Simulation summary

We ran revTPSS on Mo$_6$KSe$_2$S$_{10}$ (P$\bar{1}$, #2) and found that its conventional cell volume (Z = 1) is 452.2 Å³.
We ran HSE06 on BiZn$_2$SbN$_4$ (Pmn2$_1$, #31) and found that its conventional cell volume (Z = 2) is 233.0 Å³ and its volume per atom is 14.57 Å³.